Q: What does r2SCAN+rVV10 give for monoclinic C14H14BrNO5 (P21, #4)?
A: The electric field gradient V_zz at N is -3.13 ×10²¹ V/m², the η of the EFG at N is 0.14, the magnitude of e²qQ/h at the N site is 1.55 MHz, the position of the highest-frequency peak in the nitrogen NQR spectrum is 1.21 MHz, the electric field gradient V_zz at Br is 72.1 ×10²¹ V/m² and the η of the EFG at Br is 0.09.

Q: What does r2SCAN+U give for CuSeO3·2H2O (P212121)?
A: The electric field gradient V_zz at Cu is -17.5 ×10²¹ V/m², the η of the EFG at Cu is 0.04, the magnitude of e²qQ/h at the Cu site is 92.9 MHz, the position of the highest-frequency peak in the copper NQR spectrum is 46.5 MHz, the electric field gradient V_zz at Se is -35.2 ×10²¹ V/m² and the η of the EFG at Se is 0.01.

Q: What does r2SCAN+rVV10 give for monoclinic KGaI2 (Cm, #8)?
A: The electric field gradient V_zz at K is 0.30 ×10²¹ V/m², the η of the EFG at K is 0.64, the magnitude of e²qQ/h at the K site is 0.444 MHz, the position of the highest-frequency peak in the potassium NQR spectrum is 0.237 MHz, the electric field gradient V_zz at Ga is -1.63 ×10²¹ V/m² and the η of the EFG at Ga is 0.79.

Task: estimate the r2SCAN+U result for orthorhombic MgVO3 (Pnma, #62).
Answer: electric field gradient V_zz at Mg -1.63 ×10²¹ V/m², η of the EFG at Mg 0.80, magnitude of e²qQ/h at the Mg site 7.85 MHz, position of the highest-frequency peak in the magnesium NQR spectrum 2.14 MHz, electric field gradient V_zz at V 3.23 ×10²¹ V/m² and η of the EFG at V 0.88

Q: What does DFT-r2SCAN give for orthorhombic ZrAgInGa (Pmmm, #47)?
A: The electric field gradient V_zz at Zr is -2.30 ×10²¹ V/m², the η of the EFG at Zr is 0.85, the magnitude of e²qQ/h at the Zr site is 9.79 MHz, the position of the highest-frequency peak in the zirconium NQR spectrum is 2.65 MHz, the electric field gradient V_zz at Ag is 5.83 ×10²¹ V/m² and the η of the EFG at Ag is 0.06.

Task: estimate the DFT-r2SCAN result for rhombohedral Rh3Ir3Pt (R-3, #148).
Answer: electric field gradient V_zz at Rh 1.68 ×10²¹ V/m² and η of the EFG at Rh 0.49

Q: What does DFT-r2SCAN give for tetragonal YRu2P2 (I4/mmm, #139)?
A: The electric field gradient V_zz at P is 4.01 ×10²¹ V/m² and the η of the EFG at P is 0.00.

Q: What does r2SCAN+rVV10 give for orthorhombic BaGa2Te4 (Cccm, #66)?
A: The electric field gradient V_zz at Ba is 3.70 ×10²¹ V/m², the η of the EFG at Ba is 0.35, the magnitude of e²qQ/h at the Ba site is 21.1 MHz, the position of the highest-frequency peak in the barium NQR spectrum is 10.8 MHz, the electric field gradient V_zz at Ga is -0.73 ×10²¹ V/m² and the η of the EFG at Ga is 0.36.

Task: estimate the r2SCAN+rVV10 result for Ba2CaGa2As4 (C2/m).
Answer: electric field gradient V_zz at Ba -2.40 ×10²¹ V/m², η of the EFG at Ba 0.46, magnitude of e²qQ/h at the Ba site 13.7 MHz, position of the highest-frequency peak in the barium NQR spectrum 7.09 MHz, electric field gradient V_zz at Ca 3.81 ×10²¹ V/m² and η of the EFG at Ca 0.03

Task: estimate the DFT-r2SCAN result for orthorhombic Ti2Pt8Si (Immm, #71).
Answer: electric field gradient V_zz at Ti -1.93 ×10²¹ V/m², η of the EFG at Ti 0.60, magnitude of e²qQ/h at the Ti site 11.5 MHz, position of the highest-frequency peak in the titanium NQR spectrum 2.38 MHz, electric field gradient V_zz at Si 4.82 ×10²¹ V/m² and η of the EFG at Si 0.47

Q: What does r2SCAN+U give for orthorhombic FeHfF6 (Immm, #71)?
A: The electric field gradient V_zz at Fe is 21.0 ×10²¹ V/m², the η of the EFG at Fe is 0.05, the electric field gradient V_zz at Hf is -3.33 ×10²¹ V/m², the η of the EFG at Hf is 0.01, the magnitude of e²qQ/h at the Hf site is 271 MHz and the position of the highest-frequency peak in the hafnium NQR spectrum is 58.1 MHz.

Task: estimate the DFT-r2SCAN result for ScTiP (P4/nmm).
Answer: electric field gradient V_zz at Sc -2.76 ×10²¹ V/m², η of the EFG at Sc 0.00, magnitude of e²qQ/h at the Sc site 14.7 MHz, position of the highest-frequency peak in the scandium NQR spectrum 3.14 MHz, electric field gradient V_zz at Ti 0.96 ×10²¹ V/m² and η of the EFG at Ti 0.00

Task: estimate the DFT-r2SCAN result for monoclinic Sc4V2Al3C3 (C2/c, #15).
Answer: electric field gradient V_zz at V 3.65 ×10²¹ V/m², η of the EFG at V 0.70, magnitude of e²qQ/h at the V site 4.59 MHz and position of the highest-frequency peak in the vanadium NQR spectrum 0.932 MHz

Q: What does DFT-r2SCAN give for α-Bi(SeO3)Cl?
A: The electric field gradient V_zz at Bi is -22.9 ×10²¹ V/m², the η of the EFG at Bi is 0.35, the magnitude of e²qQ/h at the Bi site is 234 MHz, the position of the highest-frequency peak in the bismuth NQR spectrum is 38.6 MHz, the electric field gradient V_zz at Se is -35.8 ×10²¹ V/m² and the η of the EFG at Se is 0.09.

Task: estimate the DFT-r2SCAN result for hexagonal Ta2GeC (P63/mmc, #194).
Answer: electric field gradient V_zz at Ta -0.66 ×10²¹ V/m², η of the EFG at Ta 0.00, magnitude of e²qQ/h at the Ta site 51.0 MHz, position of the highest-frequency peak in the tantalum NQR spectrum 10.9 MHz, electric field gradient V_zz at Ge -10.9 ×10²¹ V/m² and η of the EFG at Ge 0.00

Q: What does DFT-r2SCAN give for rhombohedral B6P (R-3m, #166)?
A: The electric field gradient V_zz at P is 8.58 ×10²¹ V/m² and the η of the EFG at P is 0.00.

Q: What does DFT-r2SCAN give for cubic SrSi2 (P4332, #212)?
A: The electric field gradient V_zz at Sr is 3.64 ×10²¹ V/m², the η of the EFG at Sr is 0.00, the magnitude of e²qQ/h at the Sr site is 26.9 MHz, the position of the highest-frequency peak in the strontium NQR spectrum is 4.48 MHz, the electric field gradient V_zz at Si is -3.98 ×10²¹ V/m² and the η of the EFG at Si is 0.00.

Q: What does r2SCAN+rVV10 give for CsAgBrF (P63mc)?
A: The electric field gradient V_zz at Cs is 6.52 ×10²¹ V/m², the η of the EFG at Cs is 0.00, the magnitude of e²qQ/h at the Cs site is 0.541 MHz, the position of the highest-frequency peak in the cesium NQR spectrum is 0.116 MHz, the electric field gradient V_zz at Ag is -3.36 ×10²¹ V/m² and the η of the EFG at Ag is 0.00.

Task: estimate the DFT-r2SCAN result for TaPt8Al2 (C2/m).
Answer: electric field gradient V_zz at Ta -9.51 ×10²¹ V/m², η of the EFG at Ta 0.51, magnitude of e²qQ/h at the Ta site 729 MHz, position of the highest-frequency peak in the tantalum NQR spectrum 152 MHz, electric field gradient V_zz at Al 1.14 ×10²¹ V/m² and η of the EFG at Al 1

Task: estimate the r2SCAN+rVV10 result for monoclinic Cs2Pr2ZrSe6 (C2/m, #12).
Answer: electric field gradient V_zz at Cs -10.6 ×10²¹ V/m², η of the EFG at Cs 0.21, magnitude of e²qQ/h at the Cs site 0.876 MHz, position of the highest-frequency peak in the cesium NQR spectrum 0.187 MHz, electric field gradient V_zz at Zr -0.88 ×10²¹ V/m² and η of the EFG at Zr 0.88

Q: What does DFT-r2SCAN give for trigonal Cr5Se6S2 (P-3m1, #164)?
A: The electric field gradient V_zz at Se is 8.86 ×10²¹ V/m², the η of the EFG at Se is 0.31, the electric field gradient V_zz at S is -1.07 ×10²¹ V/m², the η of the EFG at S is 0.00, the magnitude of e²qQ/h at the S site is 1.79 MHz and the position of the highest-frequency peak in the sulfur NQR spectrum is 0.896 MHz.

Q: What does DFT-r2SCAN give for Hf3CoPd2Zn3 (P-62m)?
A: The electric field gradient V_zz at Zn is 1.18 ×10²¹ V/m², the η of the EFG at Zn is 0.49, the magnitude of e²qQ/h at the Zn site is 3.48 MHz and the position of the highest-frequency peak in the zinc NQR spectrum is 1.00 MHz.

Q: What does DFT-r2SCAN give for Ba3Ag4Al2 (C2/m)?
A: The electric field gradient V_zz at Al is 1.45 ×10²¹ V/m², the η of the EFG at Al is 0.05, the magnitude of e²qQ/h at the Al site is 5.14 MHz and the position of the highest-frequency peak in the aluminum NQR spectrum is 1.54 MHz.

Q: What does DFT-r2SCAN give for monoclinic TlNpO4 (C2/c, #15)?
A: The electric field gradient V_zz at Tl is -6.32 ×10²¹ V/m², the η of the EFG at Tl is 0.97, the electric field gradient V_zz at Np is 73.6 ×10²¹ V/m² and the η of the EFG at Np is 0.47.